Computed values

When TaSe3 (P2_1/m) is calculated with r2SCAN+rVV10, the wavelength of the reflectance dip is 470 nm and the reflectance at the dip is 29 %.
We ran DFT (r2SCAN) on SnInBa (P3m1) and found that its wavelength of the reflectance dip is 560 nm and its reflectance at the dip is 37 %.
When IrLa5S4 (I4/m) is calculated with r2SCAN+rVV10, the wavelength of the reflectance dip is 550 nm and the reflectance at the dip is 17 %.
We ran DFT (r2SCAN) on Fe3Mo (P4/mmm) and found that its wavelength of the reflectance dip is 460 nm and its reflectance at the dip is 54 %.
We ran DFT (r2SCAN) on Pd4Ca2As3P (P-4m2) and found that its wavelength of the reflectance dip is 430 nm and its reflectance at the dip is 27 %.
When Sr2RhCu3Sb4 (P-4m2) is calculated with DFT (r2SCAN), the wavelength of the reflectance dip is 530 nm and the reflectance at the dip is 38 %.
We ran DFT (r2SCAN) on In3Ag2PtY3 (P-62m) and found that its wavelength of the reflectance dip is 420 nm and its reflectance at the dip is 39 %.
When Au2La (P6/mmm) is calculated with DFT (r2SCAN), the wavelength of the reflectance dip is 400 nm and the reflectance at the dip is 21 %.
When Cu2Y2GeSi (P-6m2) is calculated with DFT (r2SCAN), the wavelength of the reflectance dip is 470 nm and the reflectance at the dip is 32 %.
When MgIrAs (P-62m) is calculated with DFT (r2SCAN), the wavelength of the reflectance dip is 440 nm and the reflectance at the dip is 34 %.
We ran DFT (r2SCAN) on o-MAX AlMo2ScC2 and found that its wavelength of the reflectance dip is 480 nm and its reflectance at the dip is 38 %.
We ran DFT (r2SCAN) on GaInCa2 (P4/mmm) and found that its wavelength of the reflectance dip is 490 nm and its reflectance at the dip is 46 %.
We ran DFT (r2SCAN) on Nb3ZrC4 (R-3m) and found that its wavelength of the reflectance dip is 490 nm and its reflectance at the dip is 31 %.
When IrMo2B2 (P4/mbm) is calculated with DFT (r2SCAN), the wavelength of the reflectance dip is 600 nm and the reflectance at the dip is 53 %.
When Zn2Rh4TiHf (P4/mmm) is calculated with DFT (r2SCAN), the wavelength of the reflectance dip is 520 nm and the reflectance at the dip is 35 %.
We ran DFT (r2SCAN) on Zn6RhNi2 (P-3m1) and found that its wavelength of the reflectance dip is 420 nm and its reflectance at the dip is 41 %.